Computed values

When c-boron monoarsenide (-2.4% biaxial strain in the (001) plane) is calculated with PBEsol on HSE06 bands+SOC, the 300 K electron mobility averaged over x, y and z is 1653 cm² V⁻¹ s⁻¹, the electron mobility μ_n (avg. in strained plane, T = 300 K) is 1330 cm² V⁻¹ s⁻¹, the electron mobility μ_e normal to the strain plane at 300 K is 2300 cm² V⁻¹ s⁻¹, the orientation-averaged mobility of holes at 300 K is 5291 cm² V⁻¹ s⁻¹, the mean mobility of holes parallel to the strained plane at 300 K is 4994 cm² V⁻¹ s⁻¹ and the μ_p normal to the strained plane at 300 K is 5884 cm² V⁻¹ s⁻¹.
When zinc-blende SiGe (-1.5% biaxial strain in the (001) plane) is calculated with PBEsol on HSE06 bands+SOC, the 300 K electron mobility averaged over x, y and z is 1162 cm² V⁻¹ s⁻¹, the electron mobility μ_n (avg. in strained plane, T = 300 K) is 935.4 cm² V⁻¹ s⁻¹, the electron mobility μ_e normal to the strain plane at 300 K is 1616 cm² V⁻¹ s⁻¹, the orientation-averaged mobility of holes at 300 K is 4497 cm² V⁻¹ s⁻¹, the mean mobility of holes parallel to the strained plane at 300 K is 4911 cm² V⁻¹ s⁻¹ and the μ_p normal to the strained plane at 300 K is 3669 cm² V⁻¹ s⁻¹.
When wurtzite indium mononitride in P6₃mc, No. 186 (at 15 GPa) is calculated with PBEsol on HSE06 bands+SOC, the 300 K electron mobility averaged over x, y and z is 2216 cm² V⁻¹ s⁻¹, the μ_e in the basal plane at 300 K is 2499 cm² V⁻¹ s⁻¹, the mobility of electrons parallel to the c axis at T = 300 K is 1648 cm² V⁻¹ s⁻¹, the orientation-averaged mobility of holes at 300 K is 49.53 cm² V⁻¹ s⁻¹, the hole mobility in the ab plane at 300 K is 58.35 cm² V⁻¹ s⁻¹ and the 300 K hole mobility along the crystallographic c axis is 31.90 cm² V⁻¹ s⁻¹. Measurements on InN (P63mc) at ambient pressure find an electron mobility of 3100 cm²/(V s) (300 K, Hall mobility, relatively pure samples). Measurements on InN (wurtzite, P63mc) find an electron mobility of 3200 cm²/(V s) (298 K, low doping). Measurements on InN (wurtzite, P63mc) at ambient pressure find an electron mobility of 3200 cm²/(V s) and a hole mobility of 30 cm²/(V s) (300 K).
We ran PBEsol on HSE06 bands+SOC on zinc-blende ZnO (at 6 GPa) and found that its 300 K electron mobility averaged over x, y and z is 257.7 cm² V⁻¹ s⁻¹. In the lab, ZnO (wurtzite, P63mc) at ambient pressure shows an electron mobility of 200 cm²/(V s) (bulk).
When Ga₂AlBN₄ in P-42m, No. 111 (+2.25% biaxial strain in the (001) plane) is calculated with PBEsol on HSE06 bands+SOC, the 300 K electron mobility averaged over x, y and z is 986.9 cm² V⁻¹ s⁻¹, the electron mobility μ_n (avg. in strained plane, T = 300 K) is 994.4 cm² V⁻¹ s⁻¹, the electron mobility μ_e normal to the strain plane at 300 K is 971.9 cm² V⁻¹ s⁻¹, the orientation-averaged mobility of holes at 300 K is 58.17 cm² V⁻¹ s⁻¹, the mean mobility of holes parallel to the strained plane at 300 K is 57.06 cm² V⁻¹ s⁻¹ and the μ_p normal to the strained plane at 300 K is 60.39 cm² V⁻¹ s⁻¹.
We ran PBEsol on HSE06 bands+SOC on orthorhombic silicon(IV) sulfide (+1.2% uniaxial strain along [100]) and found that its 300 K electron mobility averaged over x, y and z is 67.88 cm² V⁻¹ s⁻¹, its μ_e along the stress axis at 300 K is 81.85 cm² V⁻¹ s⁻¹, its mean transverse electron mobility (⊥ to the loading axis, 300 K) is 60.90 cm² V⁻¹ s⁻¹, its orientation-averaged mobility of holes at 300 K is 27.47 cm² V⁻¹ s⁻¹, its 300 K mobility of holes in the loading direction is 36.27 cm² V⁻¹ s⁻¹ and its average hole mobility perpendicular to the stress at 300 K is 23.07 cm² V⁻¹ s⁻¹.
We ran PBEsol on HSE06 bands+SOC on the beryllium zinc sulfide BeZnS₂ in P3m1, No. 156 (-2% uniaxial strain along [0001]) and found that its 300 K electron mobility averaged over x, y and z is 81.52 cm² V⁻¹ s⁻¹, its μ_e along the stress axis at 300 K is 66.95 cm² V⁻¹ s⁻¹, its mean transverse electron mobility (⊥ to the loading axis, 300 K) is 88.80 cm² V⁻¹ s⁻¹, its orientation-averaged mobility of holes at 300 K is 52.88 cm² V⁻¹ s⁻¹, its 300 K mobility of holes in the loading direction is 39.78 cm² V⁻¹ s⁻¹ and its average hole mobility perpendicular to the stress at 300 K is 59.43 cm² V⁻¹ s⁻¹.
When 1T-stannic sulfide (-1.5% uniaxial strain along [1-100]) is calculated with PBEsol on HSE06 bands+SOC, the 300 K electron mobility averaged over x, y and z is 94.50 cm² V⁻¹ s⁻¹, the μ_e along the stress axis at 300 K is 58.83 cm² V⁻¹ s⁻¹, the mean transverse electron mobility (⊥ to the loading axis, 300 K) is 112.3 cm² V⁻¹ s⁻¹, the orientation-averaged mobility of holes at 300 K is 14.71 cm² V⁻¹ s⁻¹, the 300 K mobility of holes in the loading direction is 7.778 cm² V⁻¹ s⁻¹ and the average hole mobility perpendicular to the stress at 300 K is 18.18 cm² V⁻¹ s⁻¹. Experiment gives SnS2 (P-3m1) an electron mobility of 46 cm²/(V s) (single crystal, 298 K, n-type, vapor transport, annealed 500 C in sulfur).
We ran PBEsol on HSE06 bands+SOC on the scandium indium nitride ScInN₂ in P-4m2, No. 115 (-1% biaxial strain in the (001) plane) and found that its 300 K electron mobility averaged over x, y and z is 562.4 cm² V⁻¹ s⁻¹, its electron mobility μ_n (avg. in strained plane, T = 300 K) is 602.9 cm² V⁻¹ s⁻¹, its electron mobility μ_e normal to the strain plane at 300 K is 481.5 cm² V⁻¹ s⁻¹, its orientation-averaged mobility of holes at 300 K is 43.77 cm² V⁻¹ s⁻¹, its mean mobility of holes parallel to the strained plane at 300 K is 39.40 cm² V⁻¹ s⁻¹ and its μ_p normal to the strained plane at 300 K is 52.50 cm² V⁻¹ s⁻¹.
We ran PBEsol on HSE06 bands+SOC on the scandium indium aluminum nitride ScInAlN₃ in P3m1, No. 156 and found that its 300 K electron mobility averaged over x, y and z is 181.5 cm² V⁻¹ s⁻¹, its μ_e in the basal plane at 300 K is 187.3 cm² V⁻¹ s⁻¹, its mobility of electrons parallel to the c axis at T = 300 K is 170.1 cm² V⁻¹ s⁻¹, its orientation-averaged mobility of holes at 300 K is 84.70 cm² V⁻¹ s⁻¹, its hole mobility in the ab plane at 300 K is 45.83 cm² V⁻¹ s⁻¹ and its 300 K hole mobility along the crystallographic c axis is 162.5 cm² V⁻¹ s⁻¹.
We ran PBEsol on HSE06 bands+SOC on AlBAs₂ in R3m, No. 160 and found that its 300 K electron mobility averaged over x, y and z is 387.1 cm² V⁻¹ s⁻¹, its μ_e in the basal plane at 300 K is 354.5 cm² V⁻¹ s⁻¹, its mobility of electrons parallel to the c axis at T = 300 K is 452.5 cm² V⁻¹ s⁻¹, its electron mobility μ_n (avg. in strained plane, T = 300 K) is 354.5 cm² V⁻¹ s⁻¹, its electron mobility μ_e normal to the strain plane at 300 K is 452.5 cm² V⁻¹ s⁻¹ and its orientation-averaged mobility of holes at 300 K is 636.7 cm² V⁻¹ s⁻¹.
When cubic zinc monoselenide (-1.6% biaxial strain in the (001) plane) is calculated with PBEsol on HSE06 bands+SOC, the 300 K electron mobility averaged over x, y and z is 821.0 cm² V⁻¹ s⁻¹, the electron mobility μ_n (avg. in strained plane, T = 300 K) is 823.7 cm² V⁻¹ s⁻¹, the electron mobility μ_e normal to the strain plane at 300 K is 815.6 cm² V⁻¹ s⁻¹, the orientation-averaged mobility of holes at 300 K is 101.0 cm² V⁻¹ s⁻¹, the mean mobility of holes parallel to the strained plane at 300 K is 112.2 cm² V⁻¹ s⁻¹ and the μ_p normal to the strained plane at 300 K is 78.73 cm² V⁻¹ s⁻¹. In experiments on unstrained ZnSe (F-43m), the electron mobility is 0.054 m²/(V s) (300 K, Hall mobility, highest value) and the hole mobility is 28 cm²/(V s) (298 K).